DFT results

Zn2AuAlTe4 in I-42m, tetragonal | r2SCAN | shear modulus: 23 GPa | Young's modulus: 60 GPa
Rb4Ag2SbP in Amm2, orthorhombic | r2SCAN+rVV10 | shear modulus: 8.5 GPa | Young's modulus: 22.3 GPa | Poisson ratio: 0.32 | density: 4.37 g/cm³ | hydrostatic bulk modulus: 20.3 GPa | universal anisotropy index: 2.8
AlAsO3 in R-3, rhombohedral | r2SCAN | shear modulus: 31 GPa | Young's modulus: 74 GPa
LaYAl6 in P-6m2, hexagonal | r2SCAN | shear modulus: 43.8 GPa | Young's modulus: 108 GPa | Poisson ratio: 0.24 | density: 3.85 g/cm³ | hydrostatic bulk modulus: 67.9 GPa | universal anisotropy index: 1.1